DFT results

1. Ca2MgCu2 (space group C2/c): r2SCAN meta-GGA field gradient Vzz (Ca) 1.32 ×10²¹ V/m², field gradient's asymmetry (Ca) 0.86, quadrupole coupling size (Ca) 1.30 MHz, highest NQR line (Ca) 0.257 MHz, field gradient Vzz (Mg) -0.74 ×10²¹ V/m², field gradient's asymmetry (Mg) 0.85
2. Na6Po2O (space group P-3m1): r2SCAN meta-GGA field gradient Vzz (O) 2.97 ×10²¹ V/m², field gradient's asymmetry (O) 0.00, quadrupole coupling size (O) 1.84 MHz, highest NQR line (O) 0.551 MHz
3. Fr2RbSiF7 (space group Cmmm): r2SCAN meta-GGA field gradient Vzz (Rb) 1.15 ×10²¹ V/m², field gradient's asymmetry (Rb) 0.39, quadrupole coupling size (Rb) 3.72 MHz, highest NQR line (Rb) 1.91 MHz
4. La3Ni4Zn4 (space group Immm): r2SCAN meta-GGA field gradient Vzz (Zn) -2.26 ×10²¹ V/m², field gradient's asymmetry (Zn) 0.18, quadrupole coupling size (Zn) 6.68 MHz, highest NQR line (Zn) 1.99 MHz
5. AlAsS4 (space group I222): r2SCAN+rVV10 field gradient Vzz (Al) -1.10 ×10²¹ V/m², field gradient's asymmetry (Al) 0.42, quadrupole coupling size (Al) 3.89 MHz, highest NQR line (Al) 1.13 MHz, field gradient Vzz (As) -0.44 ×10²¹ V/m², field gradient's asymmetry (As) 0.03
6. Tc2O7 (space group Pbca): r2SCAN+rVV10 field gradient Vzz (Tc) 3.05 ×10²¹ V/m², field gradient's asymmetry (Tc) 0.84, quadrupole coupling size (Tc) 9.52 MHz, highest NQR line (Tc) 1.49 MHz
7. Ti3ZnIn2 (space group P4/mmm): r2SCAN meta-GGA field gradient Vzz (Zn) -4.93 ×10²¹ V/m², field gradient's asymmetry (Zn) 0.00, quadrupole coupling size (Zn) 14.6 MHz, highest NQR line (Zn) 4.37 MHz, field gradient Vzz (In) -12.4 ×10²¹ V/m², field gradient's asymmetry (In) 0.00
8. Zr2BiP (space group P63/mmc): r2SCAN meta-GGA field gradient Vzz (Zr) -1.41 ×10²¹ V/m², field gradient's asymmetry (Zr) 0.00, quadrupole coupling size (Zr) 6.01 MHz, highest NQR line (Zr) 1.80 MHz, field gradient Vzz (Bi) -16.2 ×10²¹ V/m², field gradient's asymmetry (Bi) 0.00
9. Cu2NiGeTe4 (space group I-42m): r2SCAN+rVV10 field gradient Vzz (Cu) -0.95 ×10²¹ V/m², field gradient's asymmetry (Cu) 0.00, quadrupole coupling size (Cu) 5.05 MHz, highest NQR line (Cu) 2.53 MHz, field gradient Vzz (Ni) -0.48 ×10²¹ V/m², field gradient's asymmetry (Ni) 0.00
10. TlScTe2 (space group P63/mmc): r2SCAN+rVV10 field gradient Vzz (Te) 3.42 ×10²¹ V/m², field gradient's asymmetry (Te) 0.00
11. NbFeCo (space group Imma): r2SCAN meta-GGA field gradient Vzz (Nb) 0.79 ×10²¹ V/m², field gradient's asymmetry (Nb) 0.25, quadrupole coupling size (Nb) 6.15 MHz, highest NQR line (Nb) 1.02 MHz, field gradient Vzz (Fe) -2.06 ×10²¹ V/m², field gradient's asymmetry (Fe) 0.20
12. Y2PdAl3 (space group P6_3/mmc): r2SCAN meta-GGA field gradient Vzz (Al) 1.39 ×10²¹ V/m², field gradient's asymmetry (Al) 0.44, quadrupole coupling size (Al) 4.93 MHz, highest NQR line (Al) 1.43 MHz
13. Sn3Te2S (space group Immm): r2SCAN+rVV10 field gradient Vzz (Te) -4.19 ×10²¹ V/m², field gradient's asymmetry (Te) 0.44, field gradient Vzz (S) 2.63 ×10²¹ V/m², field gradient's asymmetry (S) 0.19, quadrupole coupling size (S) 4.41 MHz, highest NQR line (S) 2.22 MHz
14. YPt3Ga2 (space group P63/mmc): r2SCAN meta-GGA field gradient Vzz (Y) -3.76 ×10²¹ V/m², field gradient's asymmetry (Y) 0.00, field gradient Vzz (Ga) 5.10 ×10²¹ V/m², field gradient's asymmetry (Ga) 0.00, quadrupole coupling size (Ga) 21.1 MHz, highest NQR line (Ga) 10.5 MHz
15. Rb4OBr2 (space group I4/mmm): r2SCAN+rVV10 field gradient Vzz (O) 1.28 ×10²¹ V/m², field gradient's asymmetry (O) 0.00, quadrupole coupling size (O) 0.793 MHz, highest NQR line (O) 0.238 MHz, field gradient Vzz (Br) -2.49 ×10²¹ V/m², field gradient's asymmetry (Br) 0.00
16. C26H32N4NiO4P2S4 (space group P-1): r2SCAN+rVV10 field gradient Vzz (Ni) -5.45 ×10²¹ V/m², field gradient's asymmetry (Ni) 0.37, quadrupole coupling size (Ni) 21.4 MHz, highest NQR line (Ni) 10.9 MHz, field gradient Vzz (P) 4.95 ×10²¹ V/m², field gradient's asymmetry (P) 0.48